Simulation summary

When La2Mg5Ag3 (Cmc21) is calculated with DFT-r2SCAN, the E_hull is 38 meV per atom, the E_coh per atom is 2.70 eV/atom, the D(E_F) is 0.68 per eV per atom, the bare Sommerfeld coefficient is 16.0 mJ/(mol K²) and the mass per unit volume is 4.99 g cm⁻³. We ran DFT-r2SCAN on orthorhombic Ru5Ta (Cmmm, orthorhombic) and found that its E_hull is 82 meV per atom, its E_coh per atom is 6.67 eV/atom, its D(E_F) is 0.92 per eV per atom, its bare Sommerfeld coefficient is 13.02 mJ/(mol K²), its mass per unit volume is 13.32 g cm⁻³ and its ΔH_f (incl. SOC) is -0.100 eV/atom. We ran DFT-r2SCAN on orthorhombic Sb2Si2Tm5 (Cmce, orthorhombic) (remark: 4f levels left out) and found that its E_hull is 0.0 meV per atom, its D(E_F) is 0.58 per eV per atom, its bare Sommerfeld coefficient is 12.42 mJ/(mol K²), its mass per unit volume is 8.56 g cm⁻³ and its ΔH_f (incl. SOC) is -1.042 eV/atom. When tetragonal GaMg4Pd3 (P4/mmm, tetragonal) is calculated with DFT-r2SCAN, the E_hull is 44 meV per atom, the E_coh per atom is 3.34 eV/atom, the D(E_F) is 0.31 per eV per atom, the bare Sommerfeld coefficient is 5.92 mJ/(mol K²) and the mass per unit volume is 6.19 g cm⁻³. When ZnCo4S8 (F-43m) is calculated with DFT-r2SCAN, the E_hull is 81 meV per atom, the E_coh per atom is 3.87 eV/atom, the D(E_F) is 0.89 per eV per atom, the bare Sommerfeld coefficient is 27.4 mJ/(mol K²) and the mass per unit volume is 4.35 g cm⁻³. When tetragonal Ca2Ge4MnNi3 (P-4m2, tetragonal) is calculated with DFT-r2SCAN, the E_hull is 42 meV per atom, the E_coh per atom is 4.19 eV/atom, the D(E_F) is 0.48 per eV per atom, the bare Sommerfeld coefficient is 11.3 mJ/(mol K²) and the mass per unit volume is 6.00 g cm⁻³. We ran DFT-r2SCAN on rhombohedral AuPdSr6 (R-3, rhombohedral) and found that its E_hull is 4 meV per atom, its E_coh per atom is 2.69 eV/atom, its D(E_F) is 0.64 per eV per atom, its bare Sommerfeld coefficient is 12.16 mJ/(mol K²), its mass per unit volume is 3.84 g cm⁻³ and its ΔH_f (incl. SOC) is -0.401 eV/atom. When orthorhombic Ga2HfSc (Amm2, orthorhombic) is calculated with DFT-r2SCAN, the E_hull is 24 meV per atom, the E_coh per atom is 4.64 eV/atom, the D(E_F) is 0.61 per eV per atom, the bare Sommerfeld coefficient is 5.72 mJ/(mol K²), the mass per unit volume is 7.89 g cm⁻³ and the ΔH_f (incl. SOC) is -0.619 eV/atom.